AgAu5Zn2 (Pbam)
functional: r²SCAN
unit cell volume: 265.9 Å³
number of formula units Z: 2
volume per atom: 16.62 Å³

Sr₃CrO₄F (I4/mcm, tetragonal)
functional: PBE+U
unit cell volume: 549.4 Å³
number of formula units Z: 4

TlMgInI₂Br₄ (C2, monoclinic)
functional: GGA-PBEsol
volume of the unit cell: 629.0 Å³
number of atoms in the cell: 18

Ag₂Zn₃ (C2/m, monoclinic)
functional: r2SCAN+rVV10
unit cell volume (Z = 2): 149.7 Å³

VTaNbC₃ (Cm, monoclinic)
functional: r²SCAN
unit cell volume: 125.6 Å³
number of atoms in the cell: 12

Mg2ZrAlB8 (P2/m)
functional: r²SCAN
unit cell volume (24 atoms): 232.1 Å³

ZrPdSn (F-43m)
functional: r²SCAN
cell volume V (Z = 4): 256.9 Å³

Si₃N (P6₃22, hexagonal)
functional: MACE-MPA-0 (machine-learned potential)
cell volume V (Z = 2): 99.51 Å³

Ta₅Zr (Cmmm, orthorhombic)
functional: PET-OMat-S (machine-learned potential)
unit-cell volume: 227.6 Å³
number of atoms in the cell: 12

FeSi2 (Cmce)
functional: r2SCANh
cell volume (48 atoms): 579.4 Å³

PtRuNiSi3 (Pm)
functional: GGA-PBEsol
cell volume V: 154.5 Å³
number of atoms in the cell: 12

NiRhAl₂ (Fm3̄m, cubic)
functional: HSE
cell volume V: 200.9 Å³
number of formula units Z: 4